Computed values

Formula  Space group  Case  Functional  Remark  Result
orthorhombic nickel antimonide (Ni3Sb)  Pmmn  121Sb Mössbauer spectrum  r2SCAN  -  chemical isomer shift of antimony with respect to InSb 3.65 mm/s; Sb quadrupole coupling constant 0.54 mm/s; electric field gradient (EFG) V_zz at antimony nuclei -1.23 ×10²¹ V/m²; EFG asymmetry parameter η at the Sb site 0.81
monoclinic gadolinium tungsten oxide (Gd2WO6)  P2/c  -  r2SCAN  -  Gd phonon band center 137 1/cm; W phonon band center 198 1/cm; O phonon band center 443 1/cm
monoclinic C4H18B12  C2/c  -  r²SCAN+rVV10  -  shear modulus of elasticity 4.1 GPa; Young's modulus (Y) 10.6 GPa; Poisson ratio (ν) 0.30; calculated density 1.14 g/cm^3; bulk modulus −V(∂P/∂V) 8.8 GPa; Ranganathan–Ostoja-Starzewski anisotropy index 7.0
tetragonal intermetallic NbMn3Pt12  P4/mmm  -  r2SCAN  -  incompressibility 235 GPa
orthorhombic Y2TeS2  Immm  at 300 K  r²SCAN+rVV10  -  intragrain lattice thermal conductivity along a for a grain size of 100 nm 4.0 W/(m·K); κ_L ∥ b (within one 100 nm grain) 3.9 W/(m·K); grain-interior phonon thermal conductivity parallel to c at 100 nm grain size 2.2 W/(m·K)
Sn4S5Se2Te  P3m1  -  HSE06+D3(BJ)  doubtful: it includes the strain energy of another functional's geometry  enthalpy of formation -0.45 eV/atom
Pnma Ni2Si(101) on a P-3m1 CaZn2As2(0001) substrate  -  -  r²SCAN+rVV10 with HSE06 band edges  this method failed a lab check: a barrier's change between two metals on one substrate  E_c − E_F at the interface 0.798 eV; E_F − E_v at the interface 0.416 eV
BiCr3(BO3)4  R32  -  r²SCAN+U and HSE06  -  optical dielectric constant 4.09; ionic dielectric constant 7.69; index of refraction 2.02; birefringence Δn 0.094; normal-incidence reflectance below the band gap 0.114; electronic polarizability 23.9 Å³ per formula unit
orthorhombic barium calcium iridium germanide (Ba2CaIr4Ge4)  Cmcm  -  r2SCAN  -  Ge 4p electron count per atom (filled states) 3.1; Ge 4p-band center vs. E_F (occupied states) -3.39 eV
GaN with a B0.9La0.1O1.5 overlayer  -  -  dielectric-dependent PBE0  a learned potential made the glass  calculated dielectric film band gap (E_g) 8.71 eV
Zr5MoRh4  P4/mmm  -  r2SCAN  -  energy width ΔE of the hyperbolic window 0.00 eV; average imaginary part of the interband relative permittivity (800–2500 nm) 41
beta-NaFeO2-type magnesium silicon nitride  -  interstitial silicon, in the growth that favours it most  r²SCAN with HSE06 band edges  -  formation energy in the +3 charge state with the Fermi level at the valence band maximum 0.24 eV; formation energy in the +2 charge state with the Fermi level at the valence band maximum 1.78 eV; formation energy in the +1 charge state with the Fermi level at the valence band maximum 5.03 eV; formation energy in the 0 charge state with the Fermi level at the valence band maximum 8.44 eV; formation energy in the -1 charge state with the Fermi level at the valence band maximum 12.36 eV
cubic manganese cobalt nitride (MnCo3N)  Pm-3m  -  r²SCAN + spin-orbit coupling  -  Mn orbital moment for magnetization along the a axis 0.010 μ_B; Co orbital moment for magnetization along the a axis 0.028 μ_B; N orbital moment for magnetization along the a axis 0.003 μ_B
hexagonal Eu(OH)Cl  P63mc  -  HSE06  -  calculated E_g (direct) 2.61 eV
(11-23)-oriented rhombohedral intermetallic Zr6Ti2Re surface  R-3  -  r2SCAN  -  vacuum work function 3.55 eV
hexagonal titanium niobium nitride (TiNb2N3)  P-6m2  -  PET-MAD-S 1.6 (machine-learned potential)  -  polycrystalline shear modulus in the Voigt-Reuss-Hill approximation 189.3 GPa; E_Hill 450.1 GPa; elastic tensor component C11 506.2 GPa; elastic tensor component C12 145.5 GPa; elastic tensor component C13 66.34 GPa; elastic tensor component C33 597.7 GPa
orthorhombic yttrium palladium phosphide (YPd5P2)  Immm  -  r2SCAN  -  energy width ΔE of the hyperbolic window 0.00 eV; average imaginary part of the interband relative permittivity (800–2500 nm) 34
tetragonal palladium germanide (Pd2Ge)  P4/nmm  -  r2SCAN  -  average atomic basin volume of palladium from Bader analysis 16.4 Å3; average atomic basin volume of germanium from Bader analysis 13.6 Å3
trigonal thallium plutonium oxide (TlPu2O6)  P312  -  r²SCAN+U  -  electric field gradient (EFG) V_zz at thallium nuclei 7.38 ×10²¹ V/m²; EFG asymmetry parameter η at the Tl site 0.00; electric field gradient (EFG) V_zz at oxygen nuclei 5.70 ×10²¹ V/m²; EFG asymmetry parameter η at the O site 0.70; magnitude of the O quadrupole coupling constant 3.53 MHz; O NQR frequency ν_NQR (highest line) 0.981 MHz
P-3m1 SrMg2As2(0001) on P-4m2 Ga2AsP(100) [zincblende (110)]  -  -  r²SCAN+rVV10  -  work of separation 0.87 J m-2; minimum atom–atom distance between film and substrate 2.46 Å; interfacial dipole energy -1.38 eV
monoclinic sodium lead uranium selenide (Na2PbUSe4)  P2/m  -  r²SCAN+rVV10 shifted to the HSE06 gap  -  long-wavelength refractive index 2.52; optical dielectric constant 6.37; index of refraction at 589 nm 2.76; optical birefringence (λ → ∞) 0.237; birefringence at a wavelength of 589 nm 0.402; direct absorption onset at α = 1 μm⁻¹ 2.30 eV
orthorhombic CsPH2  Imm2  -  HSE06  -  calculated E_g (direct) 2.89 eV; calculated E_g^SOC 2.75 eV
orthorhombic niobium iron phosphide (NbFeP)  Pnma  -  r²SCAN + spin-orbit coupling  The undoped crystal's own electrons and holes change the coefficient by 10 μV/K or more up to 10²¹ per cm³ at 300 K, up to 10²¹ at 600 K and up to 10²¹ at 900 K, and the second set's often at heavier doping and lower temperature too. Those values, of which some even have their sign reversed, hang on the overlap, and on giving electrons and holes the same relaxation time. r2SCAN can close a real gap  thermoelectric power of the undoped crystal parallel to the c axis at room temperature 5 μV/K; thermoelectric power of the undoped crystal parallel to the c axis at 600 K 13 μV/K; thermoelectric power of the undoped crystal parallel to the c axis at 900 K 22 μV/K
hexagonal LaAg3(CN)6·3H2O  P63/mcm  -  r²SCAN+rVV10  -  magnitude of the H quadrupole coupling constant 0.264 MHz; H NQR frequency ν_NQR (highest line) 0.207 MHz
tetragonal strontium americium titanium oxide (SrAm2Ti2O7)  I4/mmm  -  HSE06  -  magnitude of the largest Am magnetic moment within atomic spheres 5.95 μ_B
La3YMg  C2/m  -  r2SCAN  -  mean atoms-in-molecules (AIM) charge on La 0.14 e; mean atoms-in-molecules (AIM) charge on Mg -0.71 e
CrSnO2  P63/mmc  +1.5% biaxial strain in the (11-20) plane, other dimensions held  TASK  -  N(E) within ~0.2 eV of E_F 0.097 states/eV per atom; spin polarisation near the Fermi level 7.27 %; maximum local spin moment 3.164 μ_B
tetragonal C20H20AgF6N4P  I-4  -  r²SCAN+rVV10  -  enthalpy of formation -0.40 eV/atom
orthorhombic strontium zirconium fluoride (Sr5Zr3F22)  P21212  -  HSE06  -  calculated E_g (direct) 7.83 eV; calculated E_g^SOC 7.83 eV
monoclinic copper platinum cobalt oxide (CuPtCo2O4)  P2/c  2 + 2 superlattice  PBEsol  -  V/N 9.9 Å³ per atom
monoclinic silver aluminum selenide (AgAl5Se8)  C2  -  r2SCAN  -  energy above the convex hull 9 meV per atom; atomisation energy per atom 3.85 eV/atom; calculated density 4.17 g/cm^3
a-(SiO2)0.726(B2O3)0.146(La2O3)0.127  -  -  r²SCAN+rVV10  a learned potential made the glass  P-wave velocity V_P 4.69 km s⁻¹; shear sound velocity 2.61 km s⁻¹